DFT results

Compound & Symmetry & Theory & Result \\
\hline
wurtzite HgS & P63mc & DFT-PBE & unit cell volume (4 atoms) 108.9 Å³ \\
HgPb4STe4 & R3m & DFT (LDA) & unit cell volume (hexagonal axes, 30 atoms) 1148 Å³ \\
C2OsY2 & Pnma & DFT (r2SCAN) & volume of the unit cell 324.0 Å³; number of formula units Z 4; volume per atom 16.20 Å³ \\
C6HfNbTa4 & P3m1 & DFT (r2SCAN) & unit-cell volume 136.6 Å³; number of atoms in the cell 12 \\